{"compound": "TiCrN2", "space_group": "P4/mmm", "method": "PBEsol", "unit-cell volume [Å³]": 35.73, "number of atoms in the cell": 4}